Simulation summary

Zn2GaAl2 (space group P-3m1) by LDA => cell volume V 84.07 Å³, number of atoms in the cell 5, volume per atom 16.81 Å³
MnZrS3 (space group P21/m) by MACE-MPA-0 (machine-learned potential) => cell volume V 187.7 Å³, number of atoms in the cell 10
CoPt (space group Pmma) by HSE06 => cell volume V 56.83 Å³, number of atoms in the cell 4
V2MoZrN4 (space group P-6m2) by MACE-MPA-0 (machine-learned potential) => cell volume V 80.70 Å³, number of atoms in the cell 8